Calculated properties

TiZnNi2 (space group #225); LDA; unit cell volume 188.1 Å³; number of atoms in the cell 16
Sc2SnO (space group P63/mmc); LDA; unit cell volume 126.7 Å³; number of formula units Z 2
La2MnO4 (space group I4/mmm); GGA-PBEsol; unit cell volume (14 atoms) 185.1 Å³
Pt7Cr (space group #139); SevenNet-l3i5 (machine-learned potential); unit cell volume 247.1 Å³; number of formula units Z 2
SnPbRb2Cl6 (space group #123); PET-OMat-S+D3(BJ) (machine-learned potential); unit cell volume (Z = 1) 349.8 Å³
CsRbK2F4 (space group P4/mmm); BEEF-vdW; unit cell volume (8 atoms) 195.8 Å³; volume per atom 24.48 Å³
Ba5CuO13P3 (space group #176); HSE; unit cell volume 710.2 Å³; number of formula units Z 2; volume per atom 16.14 Å³
CrVS4 (space group P-6m2); LDA (remark: doubtful); unit cell volume 91.78 Å³; number of atoms in the cell 6
Sn2NaAgF6 (space group #146); HSE; unit cell volume (hexagonal axes) 488.3 Å³; number of atoms in the cell 30
CuS (space group P3m1); GGA-PBEsol; unit cell volume (Z = 8) 269.6 Å³
K3InCl6 (space group R-3); GGA-PBEsol; unit cell volume (hexagonal axes, Z = 3) 912.3 Å³
Bi4SrO6Br2 (space group #139); r²SCAN+D3(BJ); unit cell volume (Z = 2) 494.0 Å³
PbKF3 (space group #59); GGA-PBEsol; unit cell volume 209.7 Å³; number of atoms in the cell 10
GaAu (space group #62); GGA-PBEsol; unit cell volume 140.3 Å³; number of formula units Z 4
Ni4PdPt (space group Pmm2); r²SCAN; unit cell volume (12 atoms) 146.8 Å³; volume per atom 12.23 Å³
TaCsS3 (space group #186); r²SCAN+rVV10; unit cell volume 274.8 Å³; number of formula units Z 2; volume per atom 27.48 Å³